First-principles data

MACE-MPA-0 (machine-learned potential) run on KPN2 (space group Fd-3m) finished: volume of the unit cell (Z = 8) = 423.7 Å³, volume per atom = 13.24 Å³
r2SCAN+rVV10 run on monoclinic Pb₁₇BiTi₆O₃₆ (space group Cm) finished: volume of the unit cell = 3667 Å³, number of atoms in the cell = 240
DFT (r2SCAN) run on tetragonal BaZn₂P₂ (space group I4/mmm) finished: volume of the unit cell (Z = 2) = 212.7 Å³
DFT (r2SCAN) run on cubic CaCuH₃ (space group Pm3̄m) finished: volume of the unit cell = 46.47 Å³, number of formula units Z = 1
DFT (PBE) run on rhombohedral Fe₃Co₂ (space group R3̄m) finished: volume of the unit cell (hexagonal axes) = 172.4 Å³, number of atoms in the cell = 15
PET-OMat-S (machine-learned potential) run on tetragonal Rh₄Pt₅Zn (space group P4/mmm) finished: volume of the unit cell (10 atoms) = 147.8 Å³
hybrid DFT (HSE06) run on tetragonal Rh₂PtAl (space group P4/mmm) finished: volume of the unit cell = 55.44 Å³, number of formula units Z = 1
DFT-LDA run on TaNi (space group P21/m) finished: volume of the unit cell = 54.28 Å³, number of formula units Z = 2
hybrid DFT (HSE06) run on orthorhombic TaNiAl (space group Imma) finished: volume of the unit cell (Z = 4) = 165.8 Å³
r2SCAN+rVV10 run on orthorhombic ScAuTe₃ (space group Cmc2₁) finished: volume of the unit cell (Z = 4) = 553.1 Å³
DFT (r2SCAN) run on cubic MgPdCuIn (space group F4̄3m) finished: volume of the unit cell (Z = 4) = 258.9 Å³
PET-MAD-S 1.6+D3(BJ) (machine-learned potential) run on HfZrMo4O16 (space group C2/m) finished: volume of the unit cell = 642.2 Å³, number of atoms in the cell = 44
DFT (r2SCAN) run on BaPH (space group R3m) finished: volume of the unit cell (hexagonal axes, 9 atoms) = 224.0 Å³, volume per atom = 24.89 Å³
PET-OMat-S (machine-learned potential) run on hexagonal LaPt₅ (space group P6/mmm) finished: volume of the unit cell = 113.8 Å³, number of formula units Z = 1
DFT (PBEsol) run on BaCuSn3 (space group I4mm) finished: volume of the unit cell (Z = 2) = 259.8 Å³
DFT (r2SCAN) run on orthorhombic AcInO₃ (space group Pnma) finished: volume of the unit cell (Z = 4) = 294.6 Å³
HSE06+D3 run on monoclinic Ag₂HgSnTeS₃ (space group Cm) finished: volume of the unit cell = 407.4 Å³, number of atoms in the cell = 16, volume per atom = 25.46 Å³
hybrid DFT (HSE06) run on Tl3PoF (space group Pm-3m) finished: volume of the unit cell (Z = 1) = 152.6 Å³
PBE+D3(BJ) run on monoclinic Mo₂S₃Te (space group Cm) finished: volume of the unit cell = 456.7 Å³, number of formula units Z = 4, volume per atom = 19.03 Å³
DFT (r2SCAN) run on ZrMnGe (space group P63mc) finished: volume of the unit cell = 102.7 Å³, number of formula units Z = 2
HSE06+D3 run on α-As₂Te₃ (space group C2/m) finished: volume of the unit cell = 571.7 Å³, number of formula units Z = 4
hybrid DFT (HSE06) run on Na2ZnO2 (space group R-3m) finished: volume of the unit cell (hexagonal axes, 15 atoms) = 225.6 Å³, volume per atom = 15.04 Å³
DFT (PBEsol) run on MgGeN2 (space group P3m1) finished: volume of the unit cell (4 atoms) = 47.88 Å³
hybrid DFT (HSE06) run on tetragonal CdCu₂I₄ (space group I4̄2m) finished: volume of the unit cell (Z = 2) = 479.9 Å³